compound & symmetry & functional & remark & result \\
\hline
β-K2SO4-type Ba$_{2}$SiO$_{4}$ & - & hybrid DFT (HSE06) & - & cell volume V (Z = 4) 448.6 Å³ \\
Y8O5N & C222 & DFT-PBEsol & doubtful: it relaxed to a cell whose proportions differ from the given one's by over 8% & unit cell volume 446.3 Å³; number of formula units Z 2; volume per atom 15.94 Å³ \\
ScTaPbGe$_{3}$ (scandium tantalum lead germanide) & C2 & DFT-PBE & - & unit cell volume 230.8 Å³; number of atoms in the cell 12; volume per atom 19.23 Å³ \\
NiHfBr$_{6}$ (nickel hafnium bromide) & P-31c & r2SCAN+rVV10 & - & cell volume V 451.0 Å³; number of atoms in the cell 16; volume per atom 28.19 Å³ \\
CsCuCdS2 & Cmme & r2SCAN+rVV10 & - & conventional cell volume (Z = 4) 525.6 Å³; volume per atom 26.28 Å³ \\
ScTi2Ru3 & P-3m1 & DFT-PBEsol & - & unit cell volume (6 atoms) 87.91 Å³; volume per atom 14.65 Å³ \\
chalcopyrite AgInTe$_{2}$ & - & PET-OMat-S (machine-learned potential) & - & unit cell volume 561.3 Å³; number of formula units Z 4; volume per atom 35.08 Å³ \\
Cd$_{3}$Zn$_{3}$Te$_{4}$Se$_{2}$ & Cm & Stillinger-Weber (force field) & - & conventional cell volume (24 atoms) 695.5 Å³ \\
Ac$_{2}$MgSnO$_{6}$ (actinium magnesium tin oxide) & P2$_{1}$/c & DFT (r2SCAN) & - & cell volume (20 atoms) 270.2 Å³ \\
In$_{4}$HfO$_{8}$ (indium hafnium oxide) & C2/m & DFT (r2SCAN) & - & volume of the conventional unit cell (26 atoms) 381.1 Å³ \\
MgLaCuP$_{2}$ (magnesium lanthanum copper phosphide) & P3m1 & DFT-PBEsol & - & cell volume (5 atoms) 100.2 Å³; volume per atom 20.05 Å³ \\
ordered HgSe$_{0.5}$Te$_{0.5}$ & P3m1 & DFT-PBEsol & - & unit cell volume (8 atoms) 253.2 Å³ \\
Pb3Sn2Se2Te3 & Imm2 & DFT (r2SCAN) & - & conventional cell volume 635.6 Å³; number of formula units Z 2 \\
Pt$_{4}$Se (platinum selenide) & P-42$_{1}$c & DFT-PBEsol & - & conventional cell volume (10 atoms) 158.2 Å³ \\
Pd2GeSi & P21 & vdW-DF3-opt1 & doubtful: it relaxed to a cell whose proportions differ from the given one's by over 8% & unit cell volume 121.7 Å³; number of formula units Z 2 \\
TiMo$_{2}$Se$_{6}$ (titanium molybdenum selenide) & P3m1 & DFT (LDA) & - & conventional cell volume 177.6 Å³; number of atoms in the cell 9 \\